DFT results

Calculations on In0.8125Al0.1875Sb/In0.6875Al0.3125Sb on InAs0.0625Sb0.9375(001) with HSE06 with spin–orbit coupling yield an electron barrier from the first layer into the second of 0.118 eV, a hole barrier from the first layer into the second of 0.018 eV, a theoretical first layer's gap of 0.361 eV and a theoretical second layer's gap of 0.497 eV.
Calculations on YPd7Te2 (space group I4/mmm) with r2SCAN yield a colour CIELAB (L*) of 78, a colour CIELAB (a*) of -3, a colour CIELAB (b*) of 5 and a colour CIELAB (C*) of 5.